Simulation summary

Calculations on LiHI (space group C2/m) with r²SCAN+rVV10 yield a formation energy of -0.88 eV/atom. With Meep, on r²SCAN, we obtain for Hf2NbSi2 (space group P4/mbm) a wire-grid polarisation extinction ratio for 248 nm light of 34.8 dB and a TM transmittance of the wire-grid polarizer at 248 nm of 44 %. Calculations on a vertical WTeSe/SnS heterostructure of monolayers with HSE06 with r²SCAN's spin-orbit shift yield a computed bandgap of SnS of 2.13 eV and a computed bandgap of WTeSe of 1.49 eV. With hybrid DFT (HSE06), we obtain for Al incorporated on the Si sublattice in ordered Ge0.5Si0.5O2 (space group P3121) (remark: further charges may be stable) an acceptor ionization energy (0/-1) of 1.45 eV and a (0/-1) acceptor level below the conduction band of 5.05 eV. With r²SCAN+rVV10, we obtain for lead(II) hexanoate (space group P-1) an electric field gradient (EFG) V_zz at lead nuclei of -24.8 ×10²¹ V/m² and an electric field gradient asymmetry η at the lead nucleus of 0.46. Calculations on PuUCsO6 (space group Imma) with r²SCAN+U yield a distance to the convex hull of 52 meV atom⁻¹ and a density ρ of 6.79 g cm⁻³. With DFT (r2SCAN), we obtain for Al4MoW2Ge2 (space group C2) a Ge 4s PDOS per atom integrated over occupied states of 1.2, a germanium 4s band centre (filled states only, Fermi level at zero) of -9.00 eV, a Ge 4p PDOS per atom integrated over occupied states of 2.8 and a germanium 4p band centre (filled states only, Fermi level at zero) of -4.06 eV. Calculations on InAuBa4 (space group C2/c) with DFT (r2SCAN) yield a first-neighbor distance r(Ba–Au) of 3.32 Å and a first-neighbor distance r(Ba–In) of 3.62 Å. With r²SCAN+rVV10, we obtain for PtSi2P4 (space group P-3) a formation energy of -0.39 eV/atom. With r²SCAN+U, we obtain for Ba4CeMn3O12 (space group R-3m) a K/μ of 2.87, a longitudinal wave speed c_L of 5.43 km/s, a transverse sound velocity of 2.65 km/s, a mean acoustic wave velocity of 2.97 km/s, a Debye temperature θ_D of 367 K and a κ_min of 1.0 W/mK. With r²SCAN + spin-orbit coupling, we obtain for GaCa2GeP (space group P21/m) (remark: The undoped crystal's own electrons and holes change the coefficient by 10 μV/K or more up to 10¹⁹ per cm³ at 300 K, up to 10¹⁹ at 600 K and up to 10²⁰ at 900 K, and the second set's often at heavier doping and lower temperature too. Those values hang on the gap, and on giving electrons and holes the same relaxation time. r2SCAN usually makes a gap too narrow. HSE06 gives these bands a gap of 0.34 eV) an undoped thermopower S at 300 K with relaxation time inversely proportional to the DOS of 181 μV/K, an undoped thermopower S at 600 K with relaxation time inversely proportional to the DOS of 126 μV/K and an undoped thermopower S at 900 K with relaxation time inversely proportional to the DOS of 101 μV/K. With r²SCAN+rVV10, we obtain for the 121Sb Mössbauer parameters of BiMg3Sb (space group P-1) a Sb IS vs. InSb of 1.34 mm/s, an antimony nuclear quadrupole coupling e²Qq of -1.63 mm/s, an electric field gradient (EFG) V_zz at antimony nuclei of 3.72 ×10²¹ V/m² and an electric field gradient asymmetry η at the antimony nucleus of 0.20. Calculations on CrAsSe3 (space group Pnma) with r²SCAN+rVV10 yield a μ_0M of 0.31 T. With DFT (r2SCAN), we obtain for IrCoRbS3 (space group P21/m) an electric field gradient (EFG) V_zz at rubidium nuclei of -4.78 ×10²¹ V/m², an electric field gradient asymmetry η at the rubidium nucleus of 0.63, a size of the Rb NMR quadrupolar coupling C_Q of 15.4 MHz, a frequency of the uppermost Rb NQR line of 8.21 MHz and an electric field gradient (EFG) V_zz at cobalt nuclei of -5.17 ×10²¹ V/m². With r²SCAN with HSE06 band edges, we obtain for a PdZn/6H-SiC (0001) stack (remark: this method failed its lab check) a Schottky barrier height for electrons of 1.42 eV and a Schottky barrier height for holes of 1.49 eV. Calculations on AgLaSrTeS2 (space group Cmcm) with r²SCAN+rVV10 (remark: elastically unstable) yield a density ρ of 5.07 g cm⁻³. Calculations on BiNiBaO6 (space group P312) with TM yield a V/N of 15.4 Å^3/atom. Calculations on GaCu3Sr2Ge4 (space group P-4m2) with DFT (r2SCAN) yield an average Bader volume of Sr of 17.9 Å³, an average Bader volume of Cu of 16.1 Å³, an average Bader volume of Ga of 17.5 Å³ and an average Bader volume of Ge of 21.8 Å³. With DFT (r2SCAN), we obtain for Al2Cu5Ni (space group Pbam) a size of the Al NMR quadrupolar coupling C_Q of 1.54 MHz and a frequency of the uppermost Al NQR line of 0.460 MHz. Calculations on GeB3 (space group Imma) with r²SCAN + spin-orbit coupling yield an undoped a-axis Seebeck coefficient at 900 K of -234 μV/K, an intrinsic Seebeck coefficient along the b axis at 900 K of -860 μV/K and a Seebeck tensor component S_cc at 900 K without doping of -82 μV/K. Calculations on Cmc21 Sr2Nb2O7(010) on F-43m ZnSe(110) with r²SCAN+rVV10 with HSE06 band edges yield a hole barrier from Sr2Nb2O7 into ZnSe of -2.95 eV and an electron barrier from ZnSe into Sr2Nb2O7 of -1.24 eV. Calculations on BiCeLiS4 (space group Imma) with r²SCAN+rVV10 yield an electric field gradient (EFG) V_zz at lithium nuclei of -0.01 ×10²¹ V/m², an electric field gradient asymmetry η at the lithium nucleus of 0.83, a size of the Li NMR quadrupolar coupling C_Q of 0.0098 MHz, a frequency of the uppermost Li NQR line of 0.0054 MHz, an electric field gradient (EFG) V_zz at cerium nuclei of 5.73 ×10²¹ V/m² and an electric field gradient asymmetry η at the cerium nucleus of 0.31. Calculations on Ti2CN (space group R-3m) with DFT (r2SCAN) yield a high-energy cut-off of the phonon spectrum of 89 meV. Calculations on Co9HfLa2 (space group R-3m) with DFT (r2SCAN) yield a La 5d PDOS per atom integrated over occupied states of 2.7, a lanthanum 5d band centre (filled states only, Fermi level at zero) of -2.54 eV, a La 4f PDOS per atom integrated over occupied states of 0.3, a lanthanum 4f band centre (filled states only, Fermi level at zero) of -1.55 eV, a Hf 5d PDOS per atom integrated over occupied states of 3.0 and a hafnium 5d band centre (filled states only, Fermi level at zero) of -2.77 eV.